When AlScBa₂S₅ (Cmc2₁, No. 36) is calculated with r2SCAN+rVV10 (remark: without LO-TO splitting), the highest optical phonon frequency at Γ is 505 1/cm.
We ran GGA-PBEsol on Pb4SSe3 (P4/mmm) (remark: without LO-TO splitting) and found that its highest optical phonon frequency at Γ is 173 1/cm.
We ran GGA-PBEsol on Ag2SOH2 (Pmn21) (remark: without LO-TO splitting) and found that its highest optical phonon frequency at Γ is 3562 1/cm.
We ran SevenNet-l3i5 (machine-learned potential) on Cd2GeTe4 (I-4) (on the lattice of Hg2GeTe4) (remark: without LO-TO splitting) and found that its highest optical phonon frequency at Γ is 220 1/cm.
When ordered Cd₀.₅Hg₀.₅Se (P3m1, No. 156) is calculated with SevenNet-l3i5 (machine-learned potential) (remark: without LO-TO splitting), the highest optical phonon frequency at Γ is 174 1/cm.
We ran HSE03 on NiPt₂Fe (P4/mmm, No. 123) (remark: without LO-TO splitting) and found that its highest optical phonon frequency at Γ is 233 1/cm.
We ran r²SCAN on MgNaAt₃ (P6₃/mmc, No. 194) (at 3 GPa) (remark: without LO-TO splitting) and found that its highest optical phonon frequency at Γ is 294 1/cm.
We ran SevenNet-0 (machine-learned potential) on ZnCa₂BaSi₂O₈ (P3̄m1, No. 164) (remark: without LO-TO splitting) and found that its highest optical phonon frequency at Γ is 979 1/cm.
When TaSi4C4Sn (P3m1) is calculated with GGA-PBEsol (remark: without LO-TO splitting), the highest optical phonon frequency at Γ is 889 1/cm.
We ran PET-OMat-S (machine-learned potential) on α-cobalt metal (P6₃/mmc, No. 194) (+2% uniaxial strain along [1-100]) (remark: without LO-TO splitting) and found that its highest optical phonon frequency at Γ is 265 1/cm.
When tungsten hemicarbide (R3̄m, No. 166) is calculated with GAM (remark: without LO-TO splitting), the highest optical phonon frequency at Γ is 708 1/cm.
When SnPb5Te6 (P-31m) is calculated with PET-OMat-S (machine-learned potential) (remark: without LO-TO splitting), the highest optical phonon frequency at Γ is 106 1/cm.
We ran r2SCAN+rVV10 on YPSe₂S₂ (P1̄, No. 2) (remark: without LO-TO splitting) and found that its highest optical phonon frequency at Γ is 532 1/cm.
We ran MACE-MPA-0 (machine-learned potential) on Pb₂SnRh₆Ti₃ (Immm, No. 71) (remark: without LO-TO splitting) and found that its highest optical phonon frequency at Γ is 225 1/cm.
We ran r²SCAN on Sn4SSe2Te (C2/m) (remark: without LO-TO splitting) and found that its highest optical phonon frequency at Γ is 166 1/cm.
We ran PET-OMat-S (machine-learned potential) on AlMo₂C (R3̄m, No. 166) (on the lattice of Ti2AlC) (remark: without LO-TO splitting) and found that its highest optical phonon frequency at Γ is 589 1/cm.